First-principles data

Within r2SCAN, PbMg2Cl6 [P-31m] is found to have a modulus of elasticity in shear of 7 GPa and a modulus of elasticity of 18 GPa.

CeC2O6 [I-42d, no. 122] was studied in r2SCAN, where its modulus of elasticity in shear equals 36.5 GPa, its modulus of elasticity equals 98.2 GPa, its negative ratio of transverse to axial strain equals 0.35, its theoretical density equals 4.13 g/cm3, its modulus of hydrostatic compression equals 97.9 GPa and its Ranganathan–Ostoja-Starzewski anisotropy index equals 2.0.

Co3C [Pnma] was studied in r2SCAN, where its modulus of elasticity in shear equals 72 GPa and its modulus of elasticity equals 198 GPa.

Within r2SCAN, Ag2In8Sn [P-1] is found to have a modulus of elasticity in shear of 5.7 GPa, a modulus of elasticity of 16.4 GPa, a negative ratio of transverse to axial strain of 0.44, a theoretical density of 7.53 g/cm3, a modulus of hydrostatic compression of 41.6 GPa and a Ranganathan–Ostoja-Starzewski anisotropy index of 3.2.

ZrScB2N [R3m, no. 160] was studied in r2SCAN, where its modulus of elasticity in shear equals 195 GPa and its modulus of elasticity equals 453 GPa.

PtPd6Ta [I4/mmm, no. 139] was studied in r2SCAN, where its modulus of elasticity in shear equals 82.2 GPa, its modulus of elasticity equals 218 GPa, its negative ratio of transverse to axial strain equals 0.32, its theoretical density equals 13.9 g/cm3, its modulus of hydrostatic compression equals 206 GPa and its Ranganathan–Ostoja-Starzewski anisotropy index equals 0.44.

Within r2SCAN+rVV10, scheelite-type VScO4 is found to have a modulus of elasticity in shear of 52 GPa and a modulus of elasticity of 142 GPa.

Within r2SCAN, InCu4Ho [F-43m, no. 216] is found to have a modulus of elasticity in shear of 60.4 GPa, a modulus of elasticity of 155 GPa, a negative ratio of transverse to axial strain of 0.28, a theoretical density of 9.72 g/cm3, a modulus of hydrostatic compression of 119 GPa and a Ranganathan–Ostoja-Starzewski anisotropy index of 0.14.

AlFe3Zr2 [R-3m, no. 166] was studied in r2SCAN, where its modulus of elasticity in shear equals 73.3 GPa, its modulus of elasticity equals 185 GPa, its negative ratio of transverse to axial strain equals 0.26, its theoretical density equals 6.81 g/cm3, its modulus of hydrostatic compression equals 130 GPa and its Ranganathan–Ostoja-Starzewski anisotropy index equals 0.18.

RuNi4Y2Ge3 [P-4m2, no. 115] was studied in r2SCAN, where its modulus of elasticity in shear equals 52.9 GPa, its modulus of elasticity equals 141 GPa, its negative ratio of transverse to axial strain equals 0.33, its theoretical density equals 7.70 g/cm3, its modulus of hydrostatic compression equals 141 GPa and its Ranganathan–Ostoja-Starzewski anisotropy index equals 0.31.

Within r2SCAN+rVV10, Bi3Y5 [Pnma, no. 62] is found to have a modulus of elasticity in shear of 34.5 GPa, a modulus of elasticity of 87.4 GPa, a negative ratio of transverse to axial strain of 0.27, a theoretical density of 7.60 g/cm3, a modulus of hydrostatic compression of 62.7 GPa and a Ranganathan–Ostoja-Starzewski anisotropy index of 0.07.

ordered Sr0.5Ca0.5Al2 [Imm2, no. 44] was studied in PBEsol, where its modulus of elasticity in shear equals 34 GPa and its modulus of elasticity equals 83 GPa.

Within r2SCAN, Co2ScSi2 [I4/mmm, no. 139] is found to have a modulus of elasticity in shear of 106 GPa and a modulus of elasticity of 263 GPa.